Crystal	Symmetry	Case	Theory	Remark	Result
BaBi2O6	P-31m	K substituting for Ba (K_Ba)	r2SCAN with HSE06 band edges	-	number of unpaired electrons per defect of charge +1 0.00; number of unpaired electrons per defect of charge 0 1; number of unpaired electrons per defect of charge -1 0.00
Y2PtSn	P2_1/m	-	DFT (r2SCAN)	-	absorption cross section per particle volume (C_abs/V) for a small sphere immersed in water, 400 to 700 nm 22 μm²/μm³; absorption cross section per particle volume (C_abs/V) for a small sphere immersed in water, 700 to 1350 nm 5.1 μm²/μm³
Y3Mg2Pd3	P63/mcm	-	DFT (r2SCAN)	-	formation energy from the elements -0.73 eV atom⁻¹
GeP3	Pmm2	-	DFT (r2SCAN)	-	bare intraband plasma frequency ħω_p 6.48 eV; lowest principal unscreened plasma frequency 3.20 eV; solar-weighted absorptance of an optically thick sample 39 %; VLT (10 nm film) 17 %; spectral width of the indefinite-permittivity range 1.12 eV; mean imaginary part of the interband dielectric function from 800 to 2500 nm 16
ThIrSi3	I4mm	-	DFT (r2SCAN)	-	bare intraband plasma frequency ħω_p 3.80 eV; lowest principal unscreened plasma frequency 2.85 eV; lowest plasmon energy ħω_pl 17.38 eV; solar-weighted absorptance of an optically thick sample 48 %; VLT (10 nm film) 20 %; spectral width of the indefinite-permittivity range 0.00 eV
CaTaNO2	Imma	-	SevenNet-0 (machine-learned potential)	-	wavenumber of the lowest-lying optical phonon at the Brillouin zone centre (negative if imaginary) -220.7 cm⁻¹
MgZnSeS	P3m1	Mg vacancy, in the growth that favours it most	r2SCAN with HSE06 band edges	-	charge-state +3 formation energy (E_F at the VB maximum) 0.80 eV; charge-state +2 formation energy (E_F at the VB maximum) 0.83 eV; charge-state -1 formation energy (E_F at the VB maximum) 2.77 eV; charge-state -2 formation energy (E_F at the VB maximum) 4.69 eV
LiHoGe2Te4	Pbam	-	r2SCAN+rVV10	-	bulk modulus K 34 GPa
ordered Mg0.75Hg0.25O	Cmmm	-	DFT (PBEsol)	doubtful	hole conductivity effective mass (directional harmonic mean) 1.103 m_0
Ag12Zn3Al	P4/mmm	-	DFT (r2SCAN)	-	plasma frequency ω_p 7.52 eV; v_F,rms 11.5 ×10⁵ m/s; ρ_0 × λ 10.4 ×10⁻¹⁶ Ω m²; minimum plasma frequency 7.31 eV; largest principal value of ω_p 7.62 eV; ρ × λ (best axis) 10.0 ×10⁻¹⁶ Ω m²
Ta2FeNi9	P4/mmm	-	DFT (r2SCAN)	-	calculated SOC-corrected band gap 0.00 eV
2H-CuInO2	P63/mmc	-	DFT (r2SCAN)	-	abs(C_Q) for In 145 MHz; maximum indium nuclear quadrupole resonance (NQR) frequency 24.2 MHz; V_zz(O) 1.51 ×10²¹ V/m²; electric field gradient asymmetry η at the oxygen nucleus 0.00; abs(C_Q) for O 0.937 MHz; maximum oxygen nuclear quadrupole resonance (NQR) frequency 0.281 MHz
Sc4CuAl12	Im-3m	-	DFT (r2SCAN)	-	scandium 3d density of states at the Fermi energy per eV per scandium atom 0.62; copper 3d density of states at the Fermi energy per eV per copper atom 0.076; aluminum 3p density of states at the Fermi energy per eV per aluminum atom 0.18
Al(111) contact to Sr4As2O(101)	-	-	r2SCAN+rVV10 with HSE06 band edges	this method failed a lab check: a barrier's change between two metals on one substrate	n-SBH 0.877 eV; p-SBH 0.871 eV
Sc4Ni2Zn5	P2/m	-	DFT (r2SCAN)	-	interband part of Im ε(ω) at a photon energy of 0.5 eV 121; interband part of Im ε(ω) at a photon energy of 0.75 eV 56; interband part of Im ε(ω) at a photon energy of 1 eV 34; interband part of Im ε(ω) at a photon energy of 1.25 eV 29; interband part of Im ε(ω) at a photon energy of 1.5 eV 21; interband part of Im ε(ω) at a photon energy of 2 eV 14
Zr5Al3S	P6_3/mcm	-	DFT (r2SCAN)	-	first-neighbor distance r(Zr–S) 2.57 Å; first-neighbor distance r(Zr–Al) 2.89 Å
La2Y5Sc2	P-1	-	DFT (r2SCAN)	-	E_coh 3.97 eV atom⁻¹; calculated density 4.61 g/cm3
dibarium ferrite (Ba2Fe2O5)	C2/c	-	r2SCAN+U	-	bulk modulus K 79 GPa
MgV4O10	Amm2	-	r2SCAN+U	without LO-TO splitting	highest optical phonon frequency at Γ 1095 cm⁻¹
Ta5Ti3C8	C222	neutral Ti antisite on the Ta site (Ti_Ta) (site 2 of 4), 32-atom cell	OFR2	-	near-Fermi-level density of states (DOS, window half-width ≈ 0.4 eV) 0.298 states/eV per atom
Rb2VO3	Cmcm	-	r2SCAN+U shifted to the HSE06 gap	-	static refractive index n(0) 1.82; optical dielectric constant 3.33; n at 589 nm 1.86; birefringence Δn at long wavelengths 0.101; birefringence at 589 nm 0.128; Abbe's number 27
Sr3P3N7	P2/c	holes	r2SCAN+SOC	-	maximum power factor divided by relaxation time at 300 K 14 ×10¹⁰ W/(m K² s); maximum power factor divided by relaxation time at 600 K 25 ×10¹⁰ W/(m K² s); maximum power factor divided by relaxation time at 900 K 31 ×10¹⁰ W/(m K² s)
Lu2SiO5(11-1) deposited on Ca2Si(001)	-	-	r2SCAN+rVV10	-	W_sep 1.33 J m⁻²; shortest nearest-neighbour distance across the interface 2.23 Å; interface dipole Δ -0.29 eV
Sr2GeS8O28	P2_1/c	-	DFT (r2SCAN)	-	abs(C_Q) for Ge 17.0 MHz; maximum germanium nuclear quadrupole resonance (NQR) frequency 2.71 MHz